DFT results

## tetragonal ordered Mg0.5Zn0.5SnAs2 [I-4, No. 82]
r2SCAN+rVV10 results
specific heat c at T = 300 K: 0.299 J/g·K

## chalcopyrite AgGaS2 [I-42d, No. 122]
r2SCAN results
specific heat c at T = 300 K: 0.378 J/g·K

## Sr3Al2N4 [Pnna]
r2SCAN results
specific heat c at T = 300 K: 0.473 J/g·K